DFT results

ZnSiN2 (P3m1) by PBEsol on HSE06 bands + spin-orbit coupling -> hole mobility at 300 K (in the basal plane) 37.36 cm²/(V s), hole mobility at 300 K (along c) 11.45 cm²/(V s), hole mobility at 300 K (in the strained plane, on average) 37.36 cm²/(V s), hole mobility at 300 K (normal to the strained plane) 11.45 cm²/(V s)
YScGaN<sub>3</sub> (yttrium scandium gallium nitride) (P3m1) by PBEsol on HSE06 bands + spin-orbit coupling -> hole mobility at 300 K (in the basal plane) 64.78 cm²/(V s), hole mobility at 300 K (along c) 319.3 cm²/(V s), hole mobility at 300 K (in the strained plane, on average) 64.78 cm²/(V s), hole mobility at 300 K (normal to the strained plane) 319.3 cm²/(V s)